Formula  Symmetry  Method  evGW0 direct band gap [eV]
monoclinic Na<sub>2</sub>Ge<sub>2</sub>O<sub>5</sub>  P2<sub>1</sub>/c  evGW0 from r2SCAN  6.81
monoclinic ordered SiTe<sub>0.5</sub>S<sub>0.5</sub>  P2<sub>1</sub>/m  evGW0 from r2SCAN  0.61